Simulation summary

crystal	space group	method	remark	result
rhombohedral Ru$_{3}$PtGa$_{4}$	R$\bar{3}$m	DFT (PBEsol)	-	conventional cell volume (hexagonal axes, Z = 3) 327.1 Å³
orthorhombic La$_{4}$Cu$_{2}$Te$_{3}$	Cmc2$_{1}$	r2SCAN meta-GGA	-	volume of the unit cell 1078 Å³; number of atoms in the cell 36; volume per atom 29.94 Å³
Ba4B11O20F	Cmc21	HSE06 hybrid DFT	-	unit cell volume (Z = 4) 1761 Å³; volume per atom 12.23 Å³
BiMgAuTe3	P21/m	r2SCAN+rVV10	-	cell volume V (12 atoms) 352.6 Å³
rhombohedral CdSnS$_{2}$	R$\bar{3}$m	PET-OMat-S (machine-learned potential)	-	unit cell volume (hexagonal axes) 275.9 Å³; number of formula units Z 3; volume per atom 22.99 Å³
hexagonal AgCuMn$_{2}$O$_{4}$	P$\bar{6}$m2	r2SCAN meta-GGA	not the ground state	volume of the conventional unit cell 95.24 Å³; number of formula units Z 1
tetragonal PdAg$_{3}$	I4/mmm	PET-OMat-S (machine-learned potential)	-	unit cell volume 136.6 Å³; number of formula units Z 2
orthorhombic Li$_{5}$PSe$_{4}$Cl$_{2}$	Amm2	r2SCAN meta-GGA	-	unit cell volume (24 atoms) 497.3 Å³
Ca7Mg5Te4O24	R3	r2SCAN meta-GGA	-	volume of the unit cell (hexagonal axes, Z = 3) 1400 Å³
monoclinic HfTiO$_{4}$ (hafnium titanate)	C2/m	SevenNet-l3i5 (machine-learned potential)	-	volume of the conventional unit cell 323.2 Å³; number of atoms in the cell 24; volume per atom 13.47 Å³
orthorhombic Cu$_{2}$InAlSe$_{4}$	Fmm2	DFT (PBEsol)	-	volume of the conventional unit cell 725.0 Å³; number of formula units Z 4
orthorhombic WCrO$_{6}$	Cmmm	PET-OMAD-S (machine-learned potential)	-	unit cell volume 659.5 Å³; number of atoms in the cell 48; volume per atom 13.74 Å³
cubic LiPd$_{4}$In	F$\bar{4}$3m	PET-MAD-S 1.6 (machine-learned potential)	-	volume of the unit cell 405.7 Å³; number of formula units Z 4
triclinic SrCa$_{3}$SnS$_{5}$	P1	r2SCAN meta-GGA	-	unit-cell volume 245.9 Å³; number of atoms in the cell 10
monoclinic Mg$_{3}$CdZn$_{4}$Se$_{8}$	Pm	MACE-MPA-0 (machine-learned potential)	-	volume of the unit cell 413.0 Å³; number of formula units Z 1
orthorhombic HfTiIn$_{5}$	Cmmm	r2SCAN meta-GGA	-	volume of the conventional unit cell 628.0 Å³; number of formula units Z 4; volume per atom 22.43 Å³
tetragonal Ba$_{2}$MgO$_{2}$Cl$_{2}$	I4/mmm	r2SCAN meta-GGA	-	volume of the unit cell (Z = 2) 285.6 Å³
trigonal Lu$_{2}$S$_{2}$Te	P$\bar{3}$m1	HSE06 hybrid DFT	-	conventional cell volume (5 atoms) 126.9 Å³
orthorhombic B$_{4}$N$_{3}$P	Imm2	PBE+D3(BJ)	-	volume of the unit cell (16 atoms) 168.6 Å³
quadruple perovskite EuCu$_{3}$Fe$_{4}$O$_{12}$	-	r2SCAN meta-GGA	-	volume of the unit cell (Z = 2) 388.4 Å³
vacancy-ordered double perovskite cesium hexachlorostannate(IV)	-	r2SCAN+rVV10	-	cell volume 1088 Å³; number of atoms in the cell 36
cubic La$_{3}$SnC	Pm$\bar{3}$m	r2SCAN meta-GGA	-	unit cell volume 142.4 Å³; number of formula units Z 1; volume per atom 28.49 Å³
TiS	P63/mmc	r2SCAN meta-GGA	-	cell volume 59.46 Å³; number of formula units Z 2
orthorhombic Lu$_{4}$Zn$_{5}$Ge$_{6}$	Cmc2$_{1}$	r2SCAN meta-GGA	-	unit cell volume (Z = 4) 1138 Å³; volume per atom 18.97 Å³
tetragonal Fr$_{2}$PbCl$_{4}$	I4/mmm	BLYP+SOC	-	unit-cell volume (14 atoms) 625.6 Å³; volume per atom 44.68 Å³
K3PSe3S	Cm	DFT (PBEsol)	-	cell volume V 479.2 Å³; number of atoms in the cell 16
monoclinic Na$_{2}$AgCl$_{3}$	C2/m	MACE-MPA-0 (machine-learned potential)	-	unit cell volume (Z = 2) 274.0 Å³
monoclinic Cu$_{2}$InGaO$_{4}$	P2/m	WC	-	conventional cell volume 97.82 Å³; number of formula units Z 1
monoclinic PdV$_{2}$O$_{6}$	C2/c	r2SCAN+U	-	volume of the unit cell (Z = 4) 501.8 Å³
rhombohedral Hf$_{5}$C$_{2}$	R$\bar{3}$m	r2SCAN meta-GGA	-	cell volume (hexagonal axes) 717.4 Å³; number of atoms in the cell 42; volume per atom 17.08 Å³
BaHgTe2	R-3m	DFT (PBE)	-	unit cell volume (hexagonal axes) 441.9 Å³; number of atoms in the cell 12
orthorhombic CuS$_{2}$ (copper disulphide)	Pnnm	DFT-LDA	-	cell volume (6 atoms) 92.30 Å³